formula, symmetry, method, magnetization [T]
triclinic MnSeO4·5H2O, "P-1, no. 2", r2SCAN+U+rVV10, 0.30
triclinic MgV4O10, "P-1, no. 2", r2SCAN+U, 0.11